At the PET-OMat-S (machine-learned potential) level, PdPt₅Ag₂ (space group Immm) shows a cell volume V of 254.7 Å³, a number of formula units Z of 2 and a volume per atom of 15.92 Å³.
At the LDA level, RbK₄CuO₂S (space group P4/mmm) shows a unit cell volume of 226.9 Å³ and a number of atoms in the cell of 9.
According to r2SCAN+rVV10, CuC (space group Cmcm) has a unit cell volume (8 atoms) of 84.40 Å³.
At the r²SCAN level, Mg₃CdTe₄ (space group P4̄3m) shows a cell volume of 272.8 Å³ and a number of formula units Z of 1.